First-principles data

SrCd3O4 (space group Cmmm) | DFT-r2SCAN | strontium electric field gradient (Vzz): 1.90 ×10²¹ V/m² | EFG asymmetry (Sr): 0.96 | absolute value of eQV_zz/h at the strontium nucleus: 14.0 MHz | highest Sr NQR frequency: 2.15 MHz
C₁₅H₁₅F₃N₂O₂S (space group P1̄) | r²SCAN+rVV10 | sulfur electric field gradient (Vzz): 21.0 ×10²¹ V/m² | EFG asymmetry (S): 0.57 | absolute value of eQV_zz/h at the sulfur nucleus: 35.3 MHz | highest S NQR frequency: 18.6 MHz
Sc₃Zr (space group P6₃/mmc) | DFT-r2SCAN | scandium electric field gradient (Vzz): 1.04 ×10²¹ V/m² | EFG asymmetry (Sc): 0.33 | absolute value of eQV_zz/h at the scandium nucleus: 5.52 MHz | highest Sc NQR frequency: 1.17 MHz | zirconium electric field gradient (Vzz): 2.05 ×10²¹ V/m² | EFG asymmetry (Zr): 0.00
CaRh2In2 (space group P4/mbm) | DFT-r2SCAN | calcium electric field gradient (Vzz): 5.59 ×10²¹ V/m² | EFG asymmetry (Ca): 0.00 | absolute value of eQV_zz/h at the calcium nucleus: 5.51 MHz | highest Ca NQR frequency: 1.18 MHz | rhodium electric field gradient (Vzz): -6.39 ×10²¹ V/m² | EFG asymmetry (Rh): 0.00
CaBi2Cu2O4Se2 (space group I4/mmm) | r²SCAN+rVV10 | calcium electric field gradient (Vzz): -1.80 ×10²¹ V/m² | EFG asymmetry (Ca): 0.00 | absolute value of eQV_zz/h at the calcium nucleus: 1.77 MHz | highest Ca NQR frequency: 0.380 MHz | bismuth electric field gradient (Vzz): -25.4 ×10²¹ V/m² | EFG asymmetry (Bi): 0.00
Al₂Te₂O₇ (space group C2/c) | DFT-r2SCAN | aluminum electric field gradient (Vzz): 1.36 ×10²¹ V/m² | EFG asymmetry (Al): 0.83 | absolute value of eQV_zz/h at the aluminum nucleus: 4.83 MHz | highest Al NQR frequency: 1.31 MHz | tellurium electric field gradient (Vzz): -44.5 ×10²¹ V/m² | EFG asymmetry (Te): 0.15
TlLaSiS4 (space group P21) | r²SCAN+rVV10 | thallium electric field gradient (Vzz): 6.20 ×10²¹ V/m² | EFG asymmetry (Tl): 0.44 | lanthanum electric field gradient (Vzz): 7.47 ×10²¹ V/m² | EFG asymmetry (La): 0.97 | absolute value of eQV_zz/h at the lanthanum nucleus: 37.2 MHz | highest La NQR frequency: 7.17 MHz
KVSbI₆ (space group P312) | r²SCAN+U+rVV10 | iodine electric field gradient (Vzz): -31.8 ×10²¹ V/m² | EFG asymmetry (I): 0.98 | absolute value of eQV_zz/h at the iodine nucleus: 529 MHz | highest I NQR frequency: 140 MHz
NaTlZrBr₆ (space group P3̄1c) | r²SCAN+rVV10 | zirconium electric field gradient (Vzz): -0.57 ×10²¹ V/m² | EFG asymmetry (Zr): 0.00 | absolute value of eQV_zz/h at the zirconium nucleus: 2.43 MHz | highest Zr NQR frequency: 0.729 MHz | bromine electric field gradient (Vzz): 14.5 ×10²¹ V/m² | EFG asymmetry (Br): 0.31
K₂VBr₂Cl₄ (space group I4/m) | r²SCAN+U+rVV10 | potassium electric field gradient (Vzz): 0.183 ×10²¹ V/m² | EFG asymmetry (K): 0.17 | absolute value of eQV_zz/h at the potassium nucleus: 0.267 MHz | highest K NQR frequency: 0.134 MHz | vanadium electric field gradient (Vzz): 8.12 ×10²¹ V/m² | EFG asymmetry (V): 0.57
C₁₃H₁₃N₃OS (space group P2₁) | r²SCAN+rVV10 | oxygen electric field gradient (Vzz): 13.7 ×10²¹ V/m² | EFG asymmetry (O): 0.59 | absolute value of eQV_zz/h at the oxygen nucleus: 8.47 MHz | highest O NQR frequency: 2.40 MHz | sulfur electric field gradient (Vzz): 21.1 ×10²¹ V/m² | EFG asymmetry (S): 0.63
MnPS3 (space group R-3) | r²SCAN+rVV10 | manganese electric field gradient (Vzz): -1.25 ×10²¹ V/m² | EFG asymmetry (Mn): 0.00 | absolute value of eQV_zz/h at the manganese nucleus: 9.98 MHz | highest Mn NQR frequency: 2.99 MHz | phosphorus electric field gradient (Vzz): -1.07 ×10²¹ V/m² | EFG asymmetry (P): 0.00
Na₂SrPaS₄ (space group I4̄m2) | r²SCAN+rVV10 | strontium electric field gradient (Vzz): 2.47 ×10²¹ V/m² | EFG asymmetry (Sr): 0.00 | absolute value of eQV_zz/h at the strontium nucleus: 18.2 MHz | highest Sr NQR frequency: 3.04 MHz
NaCuHfTe₂S (space group Cmcm) | DFT-r2SCAN | tellurium electric field gradient (Vzz): 9.43 ×10²¹ V/m² | EFG asymmetry (Te): 0.55 | sulfur electric field gradient (Vzz): -2.78 ×10²¹ V/m² | EFG asymmetry (S): 0.98 | absolute value of eQV_zz/h at the sulfur nucleus: 4.67 MHz | highest S NQR frequency: 2.68 MHz
K₃CaV₂O₈ (space group C2/m) | DFT-r2SCAN | calcium electric field gradient (Vzz): -1.76 ×10²¹ V/m² | EFG asymmetry (Ca): 0.31 | absolute value of eQV_zz/h at the calcium nucleus: 1.74 MHz | highest Ca NQR frequency: 0.369 MHz | vanadium electric field gradient (Vzz): 1.26 ×10²¹ V/m² | EFG asymmetry (V): 0.13
scandium thiophosphate (space group P1̄) | r²SCAN+rVV10 | scandium electric field gradient (Vzz): 1.68 ×10²¹ V/m² | EFG asymmetry (Sc): 0.89 | absolute value of eQV_zz/h at the scandium nucleus: 8.96 MHz | highest Sc NQR frequency: 1.76 MHz | phosphorus electric field gradient (Vzz): -1.64 ×10²¹ V/m² | EFG asymmetry (P): 0.14